At the DFT (r2SCAN) level, NaVO2F2 (P21) (remark: signs depend on the cell's orientation) shows a nonlinear optical coefficient d22 of -37.1 pm/V, a nonlinear optical coefficient d23 of 0.97 pm/V, a nonlinear optical coefficient d16 of -0.91 pm/V and a nonlinear optical coefficient d14 of 0.36 pm/V. According to DFT (r2SCAN), Mn3NiRh4 (Pmmm) has an imaginary part of the interband dielectric function at 0.5 eV of 102, an imaginary part of the interband dielectric function at 0.75 eV of 67, an imaginary part of the interband dielectric function at 1 eV of 51, an imaginary part of the interband dielectric function at 1.25 eV of 39, an imaginary part of the interband dielectric function at 1.5 eV of 32 and an imaginary part of the interband dielectric function at 2 eV of 32. According to PET-MAD-S 1.6 (machine-learned potential), Ti6AlSn (P-3m1) (2 + 2 superlattice) has an average volume per atom of 17.3 Å^3/atom. According to DFT (r2SCAN), Ca5InSn4 (P4/mmm) has a hyperbolic window width of 0.00 eV and an interband ε_2 averaged over 800–2500 nm of 27. At the DFT (r2SCAN) level, ZrNb3B4 (Pmm2) shows an interband ε_2 averaged over 800–2500 nm of 31. At the r2SCAN+U shifted to the HSE06 gap level, AlCrW2O8 (P2/c) shows a n_∞ of 2.44, an electronic dielectric constant of 5.93, an index of refraction at 589 nm of 2.51, a long-wavelength Δn of 0.118, a refractive-index anisotropy at 589 nm of 0.309 and a photon energy at which the direct absorption coefficient reaches 1 μm⁻¹ of 1.45 eV. At the DFT (r2SCAN) level, Ca3PdGa3Si2 (P-62m) shows a σ_abs/V for a small spherical nanoparticle in water at λ = 400–700 nm of 16 μm²/μm³ and a σ_abs/V for a small spherical nanoparticle in water at λ = 700–1350 nm of 4.4 μm²/μm³. According to r2SCAN+rVV10, Li3YAc2Se6 (C2/m) has an average volume per atom of 25.0 Å^3/atom. According to DFT (r2SCAN), LiAcMgPt2 (I-4m2) has a 6d-projected local density of states at the Fermi level per eV per actinium atom of 0.70, a 5f-projected local density of states at the Fermi level per eV per actinium atom of 0.13 and a 5d-projected local density of states at the Fermi level per eV per platinum atom of 0.15. At the DFT (r2SCAN) level, A15 V3Pt (Pm-3n) shows a L* value of 86, a redness (a*) of 0.00, a b* of 4 and a C*_ab of 4. At the DFT (r2SCAN) level, MoPt12Al3 (P4/mmm) shows a density of states at the Fermi energy including spin-orbit interaction of 0.49 per eV per atom. At the DFT (r2SCAN) level, amorphous GeSbSe (atomic ratio Ge:Sb:Se = 35:16:49) (remark: a learned potential made the glass) shows a zero-frequency dielectric constant of 21.173. At the HSE06 with spin–orbit coupling level, p-type conduction in YBiTeO6 (P-31c) shows a largest ratio of power factor to scattering time at 600 K of 19 ×10¹⁰ W/(m K² s) and a largest ratio of power factor to scattering time at 900 K of 29 ×10¹⁰ W/(m K² s). At the r2SCAN+rVV10 with HSE06 band edges level, the MoS2 (0001) [P63/mmc]/CdCN2 (11-20) [R-3m] interface shows a VBO (MoS2 − CdCN2) of -0.41 eV and a CBO (MoS2 − CdCN2) of -2.56 eV. At the DFT (r2SCAN) level, the (1-10) surface of Cu2V2O7 (P-1) (ending in Cu2O over 3 O) shows a site-projected magnetic moment of the outermost Cu atoms of 0.61 μB. According to DFT (r2SCAN), La5YAu6 (Immm) has a L* value of 84, a redness (a*) of -10, a b* of 16 and a C*_ab of 19. According to DFT (r2SCAN), SrBiO3 (R-3) has an ε_1 at 633 nm of 4.3 and an imaginary dielectric function ε_2(633 nm) of 0.03. At the RPA@r2SCAN level, NbTiMoCo (P4mm) shows an E_form of -0.12 eV atom⁻¹. At the RPA+ on r2SCAN's orbitals level, interstitial boron diffusion in zinc-blende ZnS (q = -1) (remark: this method missed its lab check) shows a barrier to long-range migration in 3D of 0.68 eV. According to DFT (r2SCAN), Sr2MgNpO6 (P21/c) has an average volume per atom of 13.6 Å^3/atom. According to DFT (PBEsol), Cu3AuZn (C2/c) has an E_form of -0.09 eV atom⁻¹. According to r2SCAN+rVV10, La4SnBiTe2 (P2/m) has a number of electrons in occupied 5p states per Sn atom of 3.0, an occupied Sn 5p band centre relative to E_F of -1.32 eV, a number of electrons in occupied 6s states per Bi atom of 1.6, an occupied Bi 6s band centre relative to E_F of -10.76 eV, a number of electrons in occupied 6p states per Bi atom of 3.7 and an occupied Bi 6p band centre relative to E_F of -2.22 eV. According to DFT (r2SCAN), the fluorine–boron complex (F_O–B_Be) in alpha-beryllium monoxide (remark: B_Be–F_O(-3) can rearrange into a lower defect; B_Be–F_O can rearrange into a lower defect) has a (−2/−3) charge transition level above the VBM of 7.24 eV. According to r2SCAN+rVV10, C8H7Co2O6P (Cc) has a number of electrons in occupied 3p states per P atom of 1.2, a VBM-referenced center of mass of the occupied P 3p partial DOS of -6.79 eV, a number of electrons in occupied 2p states per O atom of 5.0 and a VBM-referenced center of mass of the occupied O 2p partial DOS of -5.00 eV.